crystal & space group & method & calculated band gap [eV] \\
\hline
TiPtCu4 & F-43m & SG4 & 0.00 \\
Rb$_4$CePu$_3$S$_8$ & R$\bar{3}$m, no. 166 & hybrid DFT (HSE06) & 2.39 \\
thallium(I) tungstate & C2, no. 5 & hybrid DFT (HSE06) & 4.09 \\
Sc$_4$AuGaC$_2$ & P$\bar{6}$m2, no. 187 & DFT (r2SCAN) & 0.00 \\